Calculated properties

Crystal & Space group & Theory & Calculated energy band gap [eV] \\
\hline
tetragonal ReGd2O5 & P4/n, No. 85 & HSE06 hybrid DFT & 2.05 \\
rhombohedral Zn2Be3S3Se2 & R3m, No. 160 & HSE06 hybrid DFT & 2.88 \\
tetragonal Zn4PdSr2Si3 & P-4m2, No. 115 & HSE06 hybrid DFT & 0.00 \\
monoclinic PtSr2BaO6 & P2_1/c, No. 14 & r2SCAN meta-GGA & 0.00 \\